DFT results

Rb2NaCoH6 [Fm-3m] was studied in DFT-r2SCAN, where its electron density of states mass equals 1.7 m_e, its effective density of conduction states at 300 K equals 5.7e+19 per cm³, its distance to the next conduction band equals 2.12 eV and its distance to the next valence band equals 0.00 eV.
Within r²SCAN+rVV10, C6H8N2O3S [P21/c] is found to have an electron density of states mass of 7.8 m_e, an effective density of conduction states at 300 K of 5.5e+20 per cm³, a distance to the next conduction band of 0.00 eV, a hole mass of 6.5 m_e, a hole density of states mass of 8.2 m_e and an effective density of valence states at 300 K of 5.9e+20 per cm³.
Al2Te3 [R3] was studied in r²SCAN+rVV10, where its electron density of states mass equals 1.3 m_e, its effective density of conduction states at 300 K equals 3.5e+19 per cm³, its distance to the next conduction band equals 0.40 eV, its hole mass equals 1.5 m_e, its hole density of states mass equals 3.4 m_e and its effective density of valence states at 300 K equals 1.5e+20 per cm³.
Within r²SCAN+rVV10, C16H28N2O10PtS4 [P-1] is found to have an electron density of states mass of 2.7 m_e, an effective density of conduction states at 300 K of 1.1e+20 per cm³, a distance to the next conduction band of 0.83 eV, a hole mass of 9.7 m_e, a hole density of states mass of 9.5 m_e and an effective density of valence states at 300 K of 7.4e+20 per cm³.
MgMnF4 [Cm] was studied in r²SCAN+U, where its electron density of states mass equals 0.55 m_e, its effective density of conduction states at 300 K equals 1e+19 per cm³, its distance to the next conduction band of its spin equals 1.17 eV, its hole mass equals 21 m_e, its hole density of states mass equals 14 m_e and its effective density of valence states at 300 K equals 1.3e+21 per cm³.
RbKNaCl3 [P21/m] was studied in r²SCAN+rVV10, where its electron density of states mass equals 0.44 m_e, its effective density of conduction states at 300 K equals 7.4e+18 per cm³, its distance to the next conduction band equals 1.00 eV, its hole mass equals 2.1 m_e, its hole density of states mass equals 6.3 m_e and its effective density of valence states at 300 K equals 4e+20 per cm³.
beta-Na2PO3F was studied in DFT-r2SCAN, where its electron density of states mass equals 0.53 m_e, its effective density of conduction states at 300 K equals 9.8e+18 per cm³, its distance to the next conduction band equals 0.24 eV, its hole mass equals 29 m_e, its hole density of states mass equals 22 m_e and its effective density of valence states at 300 K equals 2.6e+21 per cm³.
AgSO3 [P21/c] was studied in DFT-r2SCAN, where its electron density of states mass equals 2.3 m_e, its effective density of conduction states at 300 K equals 8.5e+19 per cm³, its distance to the next conduction band equals 0.62 eV, its hole mass equals 6.1 m_e, its hole density of states mass equals 10 m_e and its effective density of valence states at 300 K equals 8.2e+20 per cm³.
Within r²SCAN+rVV10, MgTcBr6 [P-31m] is found to have an electron density of states mass of 4.1 m_e, an effective density of conduction states at 300 K of 2.1e+20 per cm³, a distance to the next conduction band of its spin of 0.11 eV, a hole mass of 2.9 m_e, a hole density of states mass of 3.3 m_e and an effective density of valence states at 300 K of 1.5e+20 per cm³.
K2Mg(SO4)2·2H2O [P-1] was studied in DFT-r2SCAN, where its electron density of states mass equals 0.51 m_e, its effective density of conduction states at 300 K equals 9.2e+18 per cm³, its distance to the next conduction band equals 2.41 eV, its hole mass equals 7.6 m_e, its hole density of states mass equals 10 m_e and its effective density of valence states at 300 K equals 8.4e+20 per cm³.
Within r²SCAN+U, MnFeSiO4 [Pnma] is found to have an electron density of states mass of 0.46 m_e, an effective density of conduction states at 300 K of 7.9e+18 per cm³, a distance to the next conduction band of its spin of 0.76 eV, a hole mass of 13 m_e, a hole density of states mass of 7.5 m_e and an effective density of valence states at 300 K of 5.2e+20 per cm³.
K2TlRh3F12 [R-3m] was studied in DFT-r2SCAN, where its electron density of states mass equals 15 m_e, its effective density of conduction states at 300 K equals 1.5e+21 per cm³, its distance to the next conduction band equals 0.00 eV, its hole mass equals 8.3 m_e, its hole density of states mass equals 13 m_e and its effective density of valence states at 300 K equals 1.2e+21 per cm³.
Within r²SCAN+U, CaNi2(AsO4)2 [R-3] is found to have an electron density of states mass of 0.40 m_e, an effective density of conduction states at 300 K of 6.4e+18 per cm³, a distance to the next conduction band of its spin of 0.54 eV, a hole mass of 8.4 m_e, a hole density of states mass of 9.5 m_e and an effective density of valence states at 300 K of 7.3e+20 per cm³.
Within r²SCAN+rVV10, Tl3BiPu2S6 [C2/m] is found to have an electron density of states mass of 7.3 m_e, an effective density of conduction states at 300 K of 4.9e+20 per cm³, a distance to the next conduction band of its spin of 0.03 eV, a hole mass of 19 m_e, a hole density of states mass of 9.8 m_e and an effective density of valence states at 300 K of 7.7e+20 per cm³.
SrNi(SO4)2 [R-3] was studied in r²SCAN+U, where its electron density of states mass equals 31 m_e, its effective density of conduction states at 300 K equals 4.2e+21 per cm³, its distance to the next conduction band of its spin equals 0.00 eV, its distance to the conduction bottom of the other spin equals 1.87 eV, its hole mass equals 3.3 m_e and its hole density of states mass equals 7.1 m_e.
Within r²SCAN+U+rVV10, CdMnBr4 [R-3m] is found to have an electron density of states mass of 0.20 m_e, an effective density of conduction states at 300 K of 2.3e+18 per cm³, a distance to the next conduction band of its spin of 1.30 eV, a distance to the conduction bottom of the other spin of 0.15 eV, a hole mass of 2.6 m_e and a hole density of states mass of 3.5 m_e.